rhombohedral TiZrPb$_2$O$_6$ (No. 160), point defect Co$_{i}$
functional: DD-RSH-CAM
remark: further charges may be stable
ZPL of the conduction-band-to-defect transition (initial charge state +3): 2.69 eV
relaxation energy for electron capture in charge state +3: 0.86 eV
mean energy of the phonons coupled to electron capture by a center of charge +3: 69 meV
lower limit of the Huang-Rhys parameter for electron capture at q = +3: 12.5
classical barrier height E$_b$ for radiationless electron capture at defect charge +3: 0.97 eV
peak photon energy emitted if electron capture by the +3 charge state is radiative: 1.83 eV

trigonal Bi$_2$Ba$_2$Se$_5$ (No. 164)
functional: HSE06
theoretical E$_g$^dir: 1.06 eV
theoretical band gap including spin-orbit coupling: 0.46 eV
theoretical smallest direct gap including spin–orbit coupling (SOC): 0.46 eV